{"compound": "CrIr2Ge", "space_group": "Fm-3m", "method": "r²SCAN", "remark": "another spin order may be lower", "total spin moment [μB per formula unit]": 4.01}
{"compound": "Cs2FeSe2", "space_group": "Ibam, No. 72", "method": "GGA-PBEsol", "total magnetic moment [μB per formula unit]": 4.0}
{"compound": "CaCu4Mg", "space_group": "F-43m, No. 216", "method": "r²SCAN", "total magnetic moment per formula unit [μB]": 0.00}
{"compound": "BNi2V4", "space_group": "Fd-3m, No. 227", "method": "GGA-PBE", "remark": "another spin order may be lower", "net moment [μB per formula unit]": 0.80}
{"compound": "Na3O14Ti6", "space_group": "Pm, No. 6", "method": "r²SCAN", "remark": "the magnetic order is undecided", "magnetic moment [μB/formula unit]": 1.00}
{"compound": "Cl6Cs2CuV", "space_group": "P-3m1, No. 164", "method": "r²SCAN+U+rVV10", "net magnetic moment per formula unit [μB]": 2.0}
{"compound": "Cu3FeZr4", "space_group": "P4/mmm, No. 123", "method": "r²SCAN", "magnetic moment [μB/formula unit]": 1.2}
{"compound": "Cl4MnRb", "space_group": "P-1, No. 2", "method": "r²SCAN+U+rVV10", "magnetic moment [μB/formula unit]": 4.00}